Calculated properties

Cl2 Tl1 [I4₁/a] by HSEsol → formation energy -0.89 eV/atom
ice XI (water) by r2SCAN, for one domain at 0 K → size of the longitudinal piezoelectric coefficient d along c 11.7 pC/N
Au1 Sb8 Sn1 [R3̄m] by DFT-r2SCAN → density 7.69 g/cm³, cohesive energy 2.66 eV/atom, states at Fermi level 0.462 per eV per atom
copper(II) iodide [P3̄m1] by r2SCAN+rVV10 → density 6.03 g/cm³, cohesive energy 2.44 eV/atom, states at Fermi level 0.84 per eV per atom